Simulation summary

tetragonal Nd4InSbS9 (P4_32_12) | optB88-vdW (remark: 4f levels left out) | theoretical band gap: 2.1 eV [experimental value: Nd4InSbS9 (tetragonal): band gap = 2.12 eV]
Ag6SbAsS6 (R3), electrons | HSE06 with spin–orbit coupling | Seebeck coefficient S at T = 300 K and doping concentration 1e+18 cm⁻³: -481 μV/K | Seebeck coefficient S at T = 300 K and doping concentration 1e+19 cm⁻³: -286 μV/K | Seebeck coefficient S at T = 300 K and doping concentration 1e+20 cm⁻³: -117 μV/K | Seebeck coefficient S at T = 300 K and doping concentration 1e+21 cm⁻³: -43 μV/K
tetragonal InAl2P2As (I-4m2) | GW (G₀W₀@PBE) | theoretical Eg (direct): 2.468 eV
Cu11V6O26 (P-1), gap: own, wavelength: 365, period: 100, width: 30, height: 150 | Meep, on r2SCAN+U | WGP extinction ratio at 365 nm: 8.7 dB | transmission of the wire grid at 365 nm: 81 %
orthorhombic CuAl (Pnma) | r²SCAN | Vzz at the Cu nucleus: 2.02 ×10²¹ V/m² | Cu-site field-gradient asymmetry parameter: 0.66 | magnitude of CQ(Cu): 10.7 MHz | highest ν_NQR(Cu): 5.73 MHz | Vzz at the Al nucleus: 1.44 ×10²¹ V/m² | Al-site field-gradient asymmetry parameter: 0.28
tetragonal YAu2Zn4 (P4_2/mnm) | r²SCAN | worst-axis resistivity scaling figure of merit ρ0 × λ: 18.7 ×10⁻¹⁶ Ω m²
orthorhombic Y6Mg5Au (Cmmm) | r²SCAN | Y 4d orbital occupancy per atom: 2.4 | band center ε_4d − EF of occupied Y states: -1.28 eV | Au 5d orbital occupancy per atom: 9.6 | band center ε_5d − EF of occupied Au states: -4.84 eV
monoclinic K3BAs2 (C2/c), Be on the B site (Be_B) | r2SCAN+rVV10 with HSE06 band edges (remark: further charges may be stable) | ZPL (e⁻ capture at q = 0): 1.16 eV | relaxation energy for electron capture in charge state 0: 0.28 eV | average phonon energy ⟨ħω⟩ for electron trapping at a defect of charge 0: 20 meV | lower limit of the Huang-Rhys parameter for electron capture at q = 0: 13.9 | classical NMP barrier (e⁻ capture, initial charge state 0): 0.69 eV | peak emission energy Eem for electron capture at charge 0 (if radiative): 0.88 eV